DFT results

Hf2MnNi2 [Immm, No. 71] was studied in MACE-MPA-0 (machine-learned potential), where its unit cell volume equals 156.5 Å³ and its number of formula units Z equals 2. Within MACE-MPA-0 (machine-learned potential), HfSiO4 [C2] is found to have a unit cell volume of 465.9 Å³ and a number of formula units Z of 4. Within PET-OMat-S (machine-learned potential), Ag3RbTe2 [C2/m, No. 12] is found to have a unit cell volume of 713.9 Å³ and a number of formula units Z of 4. Ga2InRh5Y2 [P4/mbm, No. 127] was studied in r²SCAN, where its unit cell volume equals 341.0 Å³, its number of formula units Z equals 2 and its volume per atom equals 17.05 Å³. Within GGA-PBE, CsPbSnI5 [Fmmm] is found to have a unit cell volume of 2852 Å³ and a number of atoms in the cell of 64. WZ InP was studied in PET-OMat-S+D3(BJ) (machine-learned potential), where its unit cell volume equals 102.3 Å³ and its number of atoms in the cell equals 4. Within r²SCAN, Bi15O48VY16 [P1, No. 1] is found to have a unit cell volume of 1274 Å³ and a number of atoms in the cell of 80. Within GGA-PBEsol, Al3BN4 [R3m, No. 160] is found to have a unit cell volume (hexagonal axes) of 224.7 Å³ and a number of atoms in the cell of 24. Within r2SCAN+rVV10, Ba2NiP2 [C2/m] is found to have a unit cell volume (20 atoms) of 498.4 Å³ and a volume per atom of 24.92 Å³. AgPd2Sn2 [P-3m1, No. 164] was studied in WC, where its unit cell volume (5 atoms) equals 98.29 Å³. AlIn2N2P [Imm2, No. 44] was studied in BEEF-vdW, where its unit cell volume equals 207.1 Å³ and its number of atoms in the cell equals 12. Within GGA-PBE, Zr4RuPt3Si4 [Pm] is found to have a unit cell volume of 197.4 Å³, a number of atoms in the cell of 12 and a volume per atom of 16.45 Å³. Within MACE-MPA-0 (machine-learned potential), NiTa2Ti3 [R-3m, No. 166] is found to have a unit cell volume (hexagonal axes, 18 atoms) of 287.6 Å³ and a volume per atom of 15.98 Å³. AgAl2Co2 [C2/m, No. 12] was studied in r²SCAN (remark: doubtful), where its unit cell volume (10 atoms) equals 138.0 Å³ and its volume per atom equals 13.80 Å³. Within optB86b-vdW, perovskite CoF3Rb is found to have a unit cell volume (5 atoms) of 69.90 Å³. Within GGA-PBE, HNiSnY [Pnma, No. 62] is found to have a unit cell volume (Z = 4) of 251.5 Å³ and a volume per atom of 15.72 Å³. Within GGA-PBEsol, HfO8Zr3 [I-42m, No. 121] is found to have a unit cell volume of 264.5 Å³ and a number of atoms in the cell of 24. Within r²SCAN, O4SnZr [Pnc2, No. 30] is found to have a unit cell volume of 146.0 Å³, a number of formula units Z of 2 and a volume per atom of 12.17 Å³. Ti4CrC4 [I4/m] was studied in HSE06, where its unit cell volume equals 197.1 Å³ and its number of atoms in the cell equals 18. Within GGA-PBEsol, Cd3MgSeTe3 [Pmm2, No. 25] is found to have a unit cell volume of 257.4 Å³, a number of formula units Z of 1 and a volume per atom of 32.17 Å³. PbSiAs2 [R3m] was studied in PET-OMat-S+D3(BJ) (machine-learned potential), where its unit cell volume (hexagonal axes, 12 atoms) equals 342.3 Å³. Within MACE-MPA-0 (machine-learned potential), RuNi12Ga3 [P4/mmm] is found to have a unit cell volume (Z = 1) of 184.6 Å³ and a volume per atom of 11.54 Å³. Within r²SCAN, I4SeZn [I-4, No. 82] is found to have a unit cell volume (Z = 2) of 460.4 Å³ and a volume per atom of 38.37 Å³. AuCeSb2 [P4/nmm, No. 129] was studied in GGA-PBEsol, where its unit cell volume equals 190.5 Å³ and its number of formula units Z equals 2. Within r²SCAN, B9Gd [Pm-3m, No. 221] is found to have a unit cell volume (10 atoms) of 91.50 Å³ and a volume per atom of 9.150 Å³. LiNbCu4 [F-43m] was studied in r2SCAN-L, where its unit cell volume (24 atoms) equals 320.1 Å³. Within r²SCAN, C5Nb2Ta3 [Immm, No. 71] is found to have a unit cell volume (20 atoms) of 223.3 Å³. Within r²SCAN, Cr2ScZn [P4/mmm, No. 123] is found to have a unit cell volume of 128.6 Å³ and a number of formula units Z of 2. Within r²SCAN, Ag3Al4C2Ta4 [R3m, No. 160] is found to have a unit cell volume (hexagonal axes) of 595.9 Å³, a number of formula units Z of 3 and a volume per atom of 15.28 Å³. Ag4La3LuO4 [I4mm, No. 107] was studied in HSE06, where its unit cell volume (Z = 2) equals 496.1 Å³. CuRhTiZn [F-43m, No. 216] was studied in r²SCAN, where its unit cell volume (Z = 4) equals 218.4 Å³. Within r²SCAN, Ga2O6RhSc [R-3m, No. 166] is found to have a unit cell volume (hexagonal axes, 30 atoms) of 323.1 Å³.